Computed values

| formula | space group | theory | result |
|---|---|---|---|
| C10H14N2O8P2Zn2 | #14 | r²SCAN+rVV10 | 2p-projected electron count per C site in the occupied bands 2.8; band center ε_2p − E_VBM of occupied C states -4.61 eV; 3p-projected electron count per P site in the occupied bands 1.5; band center ε_3p − E_VBM of occupied P states -5.11 eV; 2p-projected electron count per O site in the occupied bands 5.1; band center ε_2p − E_VBM of occupied O states -2.62 eV |
| Ru2PdGa3 | P4/mmm | r2SCAN | 4p-projected electron count per Ga site in the occupied bands 2.0; Ga 4p-band center vs. EF (occupied states) -4.21 eV |
| Ca2CeThP4 | #10 | r²SCAN+rVV10 | 3p-projected electron count per P site in the occupied bands 4.1; band center ε_3p − E_VBM of occupied P states -1.29 eV |
| BaRh2GaSn | #107 | r2SCAN | 4p-projected electron count per Ga site in the occupied bands 2.2; Ga 4p-band center vs. EF (occupied states) -2.48 eV; 5s-projected electron count per Sn site in the occupied bands 1.5; Sn 5s-band center vs. EF (occupied states) -7.56 eV; 5p-projected electron count per Sn site in the occupied bands 2.8; Sn 5p-band center vs. EF (occupied states) -2.70 eV |
| La3PdPt2In3 | #189 | r2SCAN | 5d-projected electron count per Pt site in the occupied bands 8.9; Pt 5d-band center vs. EF (occupied states) -3.25 eV; 5s-projected electron count per In site in the occupied bands 1.2; In 5s-band center vs. EF (occupied states) -5.55 eV; 5p-projected electron count per In site in the occupied bands 2.0; In 5p-band center vs. EF (occupied states) -2.26 eV |
| LaAgSb | #194 | r²SCAN+rVV10 | 5d-projected electron count per La site in the occupied bands 2.2; La 5d-band center vs. EF (occupied states) -2.67 eV; 4f-projected electron count per La site in the occupied bands 0.2; La 4f-band center vs. EF (occupied states) -2.31 eV; 4d-projected electron count per Ag site in the occupied bands 9.7; Ag 4d-band center vs. EF (occupied states) -5.53 eV |
| AgZnAl | #156 | r2SCAN | 4d-projected electron count per Ag site in the occupied bands 9.8; Ag 4d-band center vs. EF (occupied states) -5.65 eV; 3d-projected electron count per Zn site in the occupied bands 10; Zn 3d-band center vs. EF (occupied states) -7.80 eV; 3p-projected electron count per Al site in the occupied bands 2.3; Al 3p-band center vs. EF (occupied states) -4.41 eV |
| Sr3Ir2In3 | Cmcm | r2SCAN | 5d-projected electron count per Ir site in the occupied bands 8.4; Ir 5d-band center vs. EF (occupied states) -1.95 eV; 5s-projected electron count per In site in the occupied bands 1.4; In 5s-band center vs. EF (occupied states) -5.57 eV; 5p-projected electron count per In site in the occupied bands 2.4; In 5p-band center vs. EF (occupied states) -2.20 eV |
| La2B5 | #15 | r2SCAN | 5d-projected electron count per La site in the occupied bands 2.0; La 5d-band center vs. EF (occupied states) -2.92 eV; 4f-projected electron count per La site in the occupied bands 0.2; La 4f-band center vs. EF (occupied states) -2.38 eV; 2p-projected electron count per B site in the occupied bands 2.3; B 2p-band center vs. EF (occupied states) -4.41 eV |
| La3RhSb | #62 | r²SCAN+rVV10 | 5d-projected electron count per La site in the occupied bands 2.1; La 5d-band center vs. EF (occupied states) -2.04 eV; 4f-projected electron count per La site in the occupied bands 0.2; La 4f-band center vs. EF (occupied states) -2.04 eV; 4d-projected electron count per Rh site in the occupied bands 8.2; Rh 4d-band center vs. EF (occupied states) -2.87 eV |
| Na8HfP4 | #227 | r2SCAN | 5d-projected electron count per Hf site in the occupied bands 3.1; 3p-projected electron count per P site in the occupied bands 4.5; band center ε_3p − E_VBM of occupied P states -1.14 eV |
| La8CoRh2Pt | P2/m | r2SCAN | 4d-projected electron count per Rh site in the occupied bands 8.3; Rh 4d-band center vs. EF (occupied states) -2.88 eV; 5d-projected electron count per Pt site in the occupied bands 8.8; Pt 5d-band center vs. EF (occupied states) -3.91 eV |
| NiAsS | Pmn21 | r2SCAN | 3p-projected electron count per S site in the occupied bands 4.5; S 3p-band center vs. EF (occupied states) -4.72 eV |
| NaSn2Cl5 | #58 | r²SCAN+rVV10 | 5s-projected electron count per Sn site in the occupied bands 1.9; band center ε_5s − E_VBM of occupied Sn states -4.36 eV; 5p-projected electron count per Sn site in the occupied bands 1.4; 3p-projected electron count per Cl site in the occupied bands 5.5; band center ε_3p − E_VBM of occupied Cl states -2.35 eV |
| 1T-hafnium diselenide | - | r²SCAN+rVV10 | 5d-projected electron count per Hf site in the occupied bands 2.7; 4p-projected electron count per Se site in the occupied bands 4.5; band center ε_4p − E_VBM of occupied Se states -2.63 eV |
| BaAgInP2 | C2/m | r²SCAN+rVV10 | 5p-projected electron count per Ba site in the occupied bands 6.0; band center ε_5p − E_VBM of occupied Ba states -13.91 eV; 4d-projected electron count per Ag site in the occupied bands 9.8; band center ε_4d − E_VBM of occupied Ag states -4.95 eV; 5s-projected electron count per In site in the occupied bands 1.1; band center ε_5s − E_VBM of occupied In states -6.80 eV |
| Ba2TiSe2S2 | I4/mmm | r²SCAN+rVV10 | 5p-projected electron count per Ba site in the occupied bands 6.0; band center ε_5p − E_VBM of occupied Ba states -12.24 eV; 3d-projected electron count per Ti site in the occupied bands 2.7; 4p-projected electron count per Se site in the occupied bands 5.2; band center ε_4p − E_VBM of occupied Se states -1.45 eV; 3p-projected electron count per S site in the occupied bands 4.9 |
| Pd3Pt4Ge | I4/mmm | r2SCAN | 4d-projected electron count per Pd site in the occupied bands 9.2; Pd 4d-band center vs. EF (occupied states) -2.85 eV; 5d-projected electron count per Pt site in the occupied bands 9.0; Pt 5d-band center vs. EF (occupied states) -3.26 eV; 4s-projected electron count per Ge site in the occupied bands 1.5; Ge 4s-band center vs. EF (occupied states) -9.29 eV |
| KNb13O33 | #12 | r2SCAN | 3p-projected electron count per K site in the occupied bands 6.0; band center ε_3p − E_VBM of occupied K states -11.72 eV; 4d-projected electron count per Nb site in the occupied bands 2.5; band center ε_4d − E_VBM of occupied Nb states -3.87 eV; 2p-projected electron count per O site in the occupied bands 4.8; band center ε_2p − E_VBM of occupied O states -2.59 eV |
| tristrontium tungstate (Sr3WO6) | #148 | r2SCAN | 5d-projected electron count per W site in the occupied bands 3.0; band center ε_5d − E_VBM of occupied W states -3.66 eV; 2p-projected electron count per O site in the occupied bands 5.1; band center ε_2p − E_VBM of occupied O states -1.63 eV |
| Ti2AlSi2 | P4/mbm | r2SCAN | 3d-projected electron count per Ti site in the occupied bands 3.1; Ti 3d-band center vs. EF (occupied states) -2.01 eV; 3p-projected electron count per Al site in the occupied bands 2.3; Al 3p-band center vs. EF (occupied states) -4.45 eV; 3p-projected electron count per Si site in the occupied bands 3.0; Si 3p-band center vs. EF (occupied states) -4.03 eV |
| TaCoGa | #187 | r2SCAN | 5d-projected electron count per Ta site in the occupied bands 4.1; Ta 5d-band center vs. EF (occupied states) -2.55 eV; 3d-projected electron count per Co site in the occupied bands 7.8; Co 3d-band center vs. EF (occupied states) -1.92 eV; 4s-projected electron count per Ga site in the occupied bands 1.1; Ga 4s-band center vs. EF (occupied states) -7.40 eV |
| potassium (K) | #63 | r2SCAN | 3p-projected electron count per K site in the occupied bands 6.0; K 3p-band center vs. EF (occupied states) -16.32 eV |
| Fe2Pt5Ga | #55 | r2SCAN | 4p-projected electron count per Ga site in the occupied bands 2.5; Ga 4p-band center vs. EF (occupied states) -4.95 eV |
| SrPdGeN | #129 | r2SCAN | 2p-projected electron count per N site in the occupied bands 4.5; N 2p-band center vs. EF (occupied states) -2.85 eV |
| K3LiPa2S6 | C2/m | r²SCAN+rVV10 | 3p-projected electron count per K site in the occupied bands 6.0; band center ε_3p − E_VBM of occupied K states -14.74 eV; 6d-projected electron count per Pa site in the occupied bands 2.4; 5f-projected electron count per Pa site in the occupied bands 1.8; band center ε_5f − E_VBM of occupied Pa states -1.23 eV; 3p-projected electron count per S site in the occupied bands 4.8 |
| Sc5Rh4Zn | #123 | r2SCAN | 3d-projected electron count per Sc site in the occupied bands 1.8; Sc 3d-band center vs. EF (occupied states) -2.45 eV; 4d-projected electron count per Rh site in the occupied bands 8.4; Rh 4d-band center vs. EF (occupied states) -2.91 eV; 3d-projected electron count per Zn site in the occupied bands 9.9; Zn 3d-band center vs. EF (occupied states) -7.32 eV |
| Sc4HfZr3N8 | R-3m | r2SCAN | 2p-projected electron count per N site in the occupied bands 4.2; N 2p-band center vs. EF (occupied states) -4.78 eV |
| C28H32Br2CuN8O2 | #2 | r²SCAN+rVV10 | 2p-projected electron count per N site in the occupied bands 3.3; band center ε_2p − E_VBM of occupied N states -5.27 eV; 1s-projected electron count per H site in the occupied bands 0.6; band center ε_1s − E_VBM of occupied H states -6.26 eV; 3d-projected electron count per Cu site in the occupied bands 9.3; band center ε_3d − E_VBM of occupied Cu states -1.87 eV |
| K2MgI2Br2 | #12 | r²SCAN+rVV10 | 3p-projected electron count per K site in the occupied bands 6.0; band center ε_3p − E_VBM of occupied K states -12.47 eV; 5p-projected electron count per I site in the occupied bands 5.7; band center ε_5p − E_VBM of occupied I states -1.12 eV; 4p-projected electron count per Br site in the occupied bands 5.8; band center ε_4p − E_VBM of occupied Br states -1.36 eV |
| BaZnAs2 | Cmcm | r²SCAN+rVV10 | 5p-projected electron count per Ba site in the occupied bands 6.0; Ba 5p-band center vs. EF (occupied states) -13.79 eV; 3d-projected electron count per Zn site in the occupied bands 10; Zn 3d-band center vs. EF (occupied states) -7.67 eV; 4s-projected electron count per As site in the occupied bands 1.8; As 4s-band center vs. EF (occupied states) -10.83 eV |
| BaPd4As3 | #123 | r2SCAN | 4p-projected electron count per As site in the occupied bands 3.8; As 4p-band center vs. EF (occupied states) -3.76 eV |